formula, symmetry, functional, result
InAsTe₃, P2₁/m, r2SCAN+rVV10, percentage of solar radiation absorbed by an opaque slab 47 %; VLT (10 nm film) 15 %; hyperbolic spectral bandwidth Δ(ħω) 0.00 eV; absorptive part ε2 of the interband dielectric function averaged from 800 to 2500 nm 9.6
SrCaRhP, Amm2, r2SCAN meta-GGA, percentage of solar radiation absorbed by an opaque slab 58 %; VLT (10 nm film) 31 %; hyperbolic spectral bandwidth Δ(ħω) 0.00 eV; absorptive part ε2 of the interband dielectric function averaged from 800 to 2500 nm 7.7
BaAgS2, P4/mmm, r2SCAN+rVV10, percentage of solar radiation absorbed by an opaque slab 60 %; hyperbolic spectral bandwidth Δ(ħω) 0.94 eV; absorptive part ε2 of the interband dielectric function averaged from 800 to 2500 nm 3.5